Ba2ZnO3 (space group C2/c), species: CO2 by DFT (r2SCAN) => −ΔE_rxn for CO2 uptake 2.68 eV per molecule, gravimetric CO2 uptake in the first step 11.3 %